Calculated properties

At the r²SCAN with independent particles and HSE06's gap, at long wavelengths level, Ruddlesden–Popper Sr3Ti2O7 (I4/mmm) (gap: HSE06, wavelength: 589, thickness: 500) shows a static refractive index in the independent-particle approximation of 2.11 and a long-wavelength birefringence in the independent-particle approximation of 0.026. According to r²SCAN with independent particles and r²SCANh's gap, at long wavelengths, Ti₁₆Sn₈O₄₇Se (Cm) (gap: own, wavelength: 589, thickness: 500) has a static refractive index in the independent-particle approximation of 2.36 and a long-wavelength birefringence in the independent-particle approximation of 0.162.